Simulation summary

[MACE-MPA-0 (machine-learned potential)] Mg2K2Si2O7 [P-31m]: unit cell volume (Z = 1) = 153.7 Å³, volume per atom = 11.82 Å³
[GGA-PBEsol] MoW7 [P-4m2]: unit cell volume = 127.2 Å³, number of formula units Z = 1
[r²SCAN] Lu6In2O [Fm-3m]: unit cell volume = 833.4 Å³, number of atoms in the cell = 36
[optB88-vdW] Au2InAlSb4 [P222]: unit cell volume (8 atoms) = 203.9 Å³
[r2SCAN+rVV10] Al2SrTe4 [P4/nbm]: unit cell volume (Z = 2) = 461.3 Å³
[GFN1-xTB (tight binding)] ZrWS3Se [P3m1] (remark: doubtful: it relaxed to a cell whose proportions differ from the given one's by over 8%): unit cell volume (Z = 2) = 235.2 Å³, volume per atom = 19.60 Å³
[r2SCAN+rVV10] In2CdCu2Se5 [Cm]: unit cell volume = 501.0 Å³, number of formula units Z = 2
[GGA-PBE] chromium monophosphide [P63/mmc] (remark: doubtful): unit cell volume = 69.88 Å³, number of atoms in the cell = 4
[GGA-PBEsol] Ga2BiLuO6 [P-3m1]: unit cell volume (Z = 1) = 125.4 Å³
[r²SCAN] WHf2O6F2 [Cmm2]: unit cell volume = 285.1 Å³, number of atoms in the cell = 22
[r2SCAN+U] CoNi6O7 [R3m]: unit cell volume (hexagonal axes, 42 atoms) = 398.6 Å³, volume per atom = 9.490 Å³
[GGA-PBEsol] MoSnSrO6 [P312]: unit cell volume = 129.1 Å³, number of formula units Z = 1, volume per atom = 14.34 Å³
[r²SCAN] CrV2Si6 [C222]: unit cell volume (Z = 2) = 219.6 Å³
[r²SCAN] PbCuY3S7 [P63]: unit cell volume = 523.3 Å³, number of atoms in the cell = 24
[GGA-PBEsol] Mg2Y2ZnAu3 [I4mm]: unit cell volume (Z = 2) = 318.3 Å³, volume per atom = 19.89 Å³
[BEEF-vdW] Zn3IrTi4 [P4/mmm]: unit cell volume = 124.1 Å³, number of atoms in the cell = 8
[r2SCAN+rVV10] Ba3HfS5 [P4/mmm]: unit cell volume (Z = 1) = 262.0 Å³, volume per atom = 29.11 Å³
[rev-vdW-DF2] GaNaRb2As2 [Pccm]: unit cell volume = 352.3 Å³, number of atoms in the cell = 12
[GGA-PBEsol] CaY2O4 [Fd-3m]: unit cell volume = 868.6 Å³, number of formula units Z = 8
[LDA] Zr3As [Pm-3n]: unit cell volume = 153.3 Å³, number of atoms in the cell = 8, volume per atom = 19.16 Å³
[GGA-PBEsol] Sn3Mg8Si [Pm-3m]: unit cell volume = 292.3 Å³, number of atoms in the cell = 12
[PBE+D3(BJ)] AlIn3SbAs3 [P3m1]: unit cell volume (8 atoms) = 230.9 Å³
[PET-OMat-S (machine-learned potential)] Nb6MnIn [Pm-3]: unit cell volume (8 atoms) = 141.9 Å³, volume per atom = 17.74 Å³
[vdW-DF-cx] PdB [Cmcm]: unit cell volume = 82.50 Å³, number of atoms in the cell = 8
[PET-OMAD-S (machine-learned potential)] In4P3Sb [Amm2]: unit cell volume = 440.5 Å³, number of formula units Z = 2
[SG4] Cu3Mo [Pmmm]: unit cell volume = 49.98 Å³, number of formula units Z = 1
[r2SCAN+rVV10] GaCoYTe5 [C2/m]: unit cell volume (Z = 4) = 936.3 Å³, volume per atom = 29.26 Å³
[GFN1-xTB (tight binding)] Si3C [P3m1]: unit cell volume (4 atoms) = 65.15 Å³
[LDA] AgRhRu2 [Pmmm]: unit cell volume = 55.61 Å³, number of atoms in the cell = 4
[GGA-PBEsol] NbCuK2Se4 [Fddd]: unit cell volume = 1800 Å³, number of formula units Z = 8
[PET-OMat-S (machine-learned potential)] ZnCdSe2 [P3m1]: unit cell volume = 106.8 Å³, number of formula units Z = 1
[PBE+D3] bismuth antimonide [F-43m]: unit cell volume = 352.5 Å³, number of atoms in the cell = 8